Calculated properties

crystal, space group, system, theory, defect formation energy at mid-gap under the most favorable growth conditions [eV]
O5SSr6, C2/m, Ag(Sr) center, "the study of a defect (r²SCAN, against HSE06's band edges)", 0.87